DFT results

| compound | symmetry | functional | mean distance from the Ag site to its 8 nearest neighbours [Å] |
|---|---|---|---|
| Ag2AuIn4 | C2/m | PBEsol | 2.845 |